{"formula": "Nb4V2Mo3", "sg": "P-3m1", "xc": "r2SCAN meta-GGA", "L* (CIELAB colour)": 81, "CIELAB a* (+ red, − green)": 0.00, "CIE 1976 b* coordinate": 1, "C*": 1}
{"formula": "Sc2Se2Te", "sg": "R3m", "xc": "r2SCAN+rVV10", "remark": "without LO-TO splitting", "highest phonon wavenumber at q = 0 (without LO–TO splitting) [cm⁻¹]": 283}
{"formula": "a-Si0.84Mg0.16O1.12N0.48", "xc": "r2SCAN+rVV10", "remark": "a learned potential made the glass", "high-frequency dielectric constant ε_∞": 2.83, "static relative permittivity": 6.32}
{"formula": "KSr2IrH8", "sg": "P-3m1", "xc": "r2SCAN meta-GGA", "m*_DOS (electrons) [m_e]": 4.1, "effective DOS N_c (T = 300 K) [per cm³]": 2.1e+20, "energy separation between the two lowest conduction bands [eV]": 1.18, "hole eff. mass [m_e]": 0.61, "hole density-of-states effective mass [m_e]": 0.62, "VB effective density of states at room temperature [per cm³]": 1.2e+19}